First-principles data

compound & space group & functional & phonon contribution to the entropy (T = 50 K) [J/(mol K)] & phonon contribution to the entropy (T = 100 K) [J/(mol K)] & phonon contribution to the entropy (T = 200 K) [J/(mol K)] & phonon contribution to the entropy (T = 298 K) [J/(mol K)] & phonon contribution to the entropy (T = 600 K) [J/(mol K)] & phonon contribution to the entropy (T = 1000 K) [J/(mol K)] & experimental value \\
\hline
silver gallium sulfide (AgGaS2) & Pna2₁, orthorhombic & DFT (r2SCAN) & 23.2 & 53.6 & 102.0 & 136.8 & 203.2 & 253.2 & AgGaS2 (I-42d): standard entropy = 145.1 J/(mol K) (298 K, EMF) \\